DFT results

Ag₂F₈U (space group I4/mmm, #139) was studied in PBEsol, where its conventional cell volume (22 atoms) equals 350.2 Å³. silicon-XII was studied in r²SCAN+rVV10, where its cell volume V (hexagonal axes) equals 433.5 Å³ and its number of atoms in the cell equals 24. Within r2SCAN, B₃Cd₅ClO₉ (space group Cm, #8) is found to have a unit cell volume (36 atoms) of 454.0 Å³ and a volume per atom of 12.61 Å³. Within r2SCAN, PbHg2SeTe2 (space group Cm) is found to have a unit cell volume of 812.8 Å³ and a number of atoms in the cell of 24. AgAsBa (space group P6₃/mmc, #194) was studied in TPSS, where its cell volume (Z = 2) equals 166.6 Å³ and its volume per atom equals 27.76 Å³. NdZnAl (space group P-62m) was studied in PET-OMat-S (machine-learned potential), where its unit cell volume equals 197.8 Å³ and its number of atoms in the cell equals 9. antifluorite potassium hexachloroplatinate(IV) (space group Fm-3m, #225) was studied in r2SCAN, where its unit cell volume (36 atoms) equals 936.3 Å³. BrGaI₂Sn (space group Cmcm, #63) was studied in r²SCAN+rVV10, where its volume of the conventional unit cell equals 701.0 Å³ and its number of formula units Z equals 4. Within OFR2, PoY (space group Fm-3m, #225) is found to have a volume of the unit cell of 245.4 Å³ and a number of atoms in the cell of 8. Within PBEsol, ordered Al₀.₅In₀.₅ (space group Pmma, #51) is found to have a volume of the conventional unit cell (4 atoms) of 85.19 Å³. Within r2SCAN, Fe₂MnSb (space group Fm-3m, #225) is found to have a volume of the unit cell of 223.0 Å³ and a number of atoms in the cell of 16. Ga₅In₃P₈ (space group R3m, #160) was studied in PET-OMAD-S (machine-learned potential), where its unit cell volume (hexagonal axes) equals 1060 Å³ and its number of formula units Z equals 3.